Compound & Space group & Theory & Mean ratio of phonon linewidth to phonon frequency at room temperature from the Boltzmann equation with HSE06 force constants [%] \\
\hline
PbBrF & P4/nmm & Boltzmann equation in the hybrid HSE06 & 25.63 \\